Calculated properties

formula	space group	theory	percent a-axis strain at 1% volumetric strain	percentage lattice strain Δc/c at 1% volume dilatation
hexagonal SrCuSb	P6$_{3}$/mmc	r2SCAN+rVV10	0.23	0.55